When V2Nb2CN (space group P3m1) is calculated with BEEF-vdW, the conventional cell volume (6 atoms) is 74.67 Å³. We ran r2SCAN meta-GGA on Zn2AgGaSe4 (space group Amm2) and found that its cell volume (16 atoms) is 387.7 Å³. We ran HSE06 hybrid DFT on CuAu2AsTe4 (space group I-42m) and found that its unit cell volume is 469.1 Å³ and its number of formula units Z is 2. When Ga2AlAs3 (space group Pm) is calculated with GGA-PBEsol, the conventional cell volume is 276.0 Å³ and the number of formula units Z is 2. When rock salt silver monobromide (space group Fm-3m) is calculated with r2SCAN+D3(BJ), the volume of the conventional unit cell (Z = 4) is 188.8 Å³. We ran HSE06 hybrid DFT on CaLaIn4 (space group Imm2) and found that its cell volume V (Z = 2) is 335.8 Å³. When κ-Co3AlC is calculated with HSE06 hybrid DFT, the unit cell volume is 49.01 Å³ and the number of atoms in the cell is 5. We ran HSE06 hybrid DFT on HfCu2P2 (space group P-3m1) and found that its unit cell volume is 77.20 Å³, its number of formula units Z is 1 and its volume per atom is 15.44 Å³. We ran HSE06 hybrid DFT on TaNiRh (space group C2) (remark: doubtful) and found that its cell volume is 83.82 Å³ and its number of formula units Z is 2. When AuBr (space group F-43m) is calculated with PBE+D3, the unit-cell volume is 233.8 Å³, the number of formula units Z is 4 and the volume per atom is 29.22 Å³. When AlB2-type TiB2 (space group P6/mmm) is calculated with PET-OMat-S (machine-learned potential), the unit cell volume (3 atoms) is 25.71 Å³ and the volume per atom is 8.570 Å³. When merenskyite (palladium ditelluride) is calculated with GGA-PBE, the volume of the unit cell (Z = 1) is 78.26 Å³. We ran GGA-PBEsol on NbS (space group P-6m2) and found that its conventional cell volume is 30.34 Å³, its number of atoms in the cell is 2 and its volume per atom is 15.17 Å³. When MgZrIrCo (space group F-43m) is calculated with r2SCAN meta-GGA, the cell volume V (Z = 4) is 247.5 Å³. When AlB2N3 (space group P-3m1) is calculated with DFT-LDA, the volume of the unit cell is 120.9 Å³ and the number of atoms in the cell is 12. We ran rev-vdW-DF2 on PtSeCl (space group Pmmn) and found that its unit-cell volume is 133.9 Å³, its number of atoms in the cell is 6 and its volume per atom is 22.31 Å³. We ran r2SCAN meta-GGA on HfMoSi (space group P-62m) and found that its unit cell volume (Z = 3) is 148.0 Å³. When rock-salt YSb (space group Fm-3m) is calculated with RPBE, the unit-cell volume is 245.6 Å³ and the number of formula units Z is 4. We ran r2SCAN meta-GGA on MgSi2O5 (space group P2/c) and found that its conventional cell volume is 190.4 Å³ and its number of formula units Z is 2. When Gd2Mn2O7 (space group Fd-3m) is calculated with r2SCAN meta-GGA, the volume of the unit cell is 997.0 Å³ and the number of formula units Z is 8. We ran optB88-vdW on SmPd2Al3 (space group P6/mmm) and found that its cell volume is 108.1 Å³ and its number of atoms in the cell is 6. When MoGe2 (molybdenum digermanide) (space group P6222) is calculated with GGA-PBEsol, the unit-cell volume (9 atoms) is 133.5 Å³ and the volume per atom is 14.83 Å³. When Cu4CoSi2S7 (space group C2) is calculated with HSE06 hybrid DFT (remark: not the ground state), the volume of the conventional unit cell (Z = 2) is 503.4 Å³ and the volume per atom is 17.98 Å³. When CsRbPtTe2 (space group Imm2) is calculated with r2SCAN+rVV10, the cell volume (10 atoms) is 360.6 Å³ and the volume per atom is 36.06 Å³. We ran GGA-PBE on Sc3Nb3Ni10B4 (space group Amm2) and found that its unit-cell volume is 490.0 Å³ and its number of atoms in the cell is 40. We ran r2SCAN meta-GGA on Al3As2Bi (space group P3m1) and found that its conventional cell volume is 154.1 Å³ and its number of formula units Z is 1. When HgIn2GeAs4 (space group I-42m) is calculated with r2SCAN+rVV10, the volume of the conventional unit cell (16 atoms) is 425.1 Å³. When zinc-blende InP (space group F-43m) is calculated with DFT-LDA, the cell volume is 198.6 Å³ and the number of atoms in the cell is 8. We ran SCAN+rVV10 on Hf3S3Se2Te (space group R3) and found that its cell volume V (hexagonal axes, Z = 3) is 667.9 Å³. We ran SOGGA11 on W2RuPt (space group Cmmm) and found that its unit cell volume is 121.0 Å³ and its number of formula units Z is 2. We ran PET-OMAD-S (machine-learned potential) on Hg2ZnTe3 (space group C2) and found that its unit cell volume is 341.9 Å³ and its number of atoms in the cell is 12. When Sc3Hf4Ge6Te (space group Pmmn) is calculated with r2SCAN+rVV10, the unit cell volume (28 atoms) is 538.4 Å³.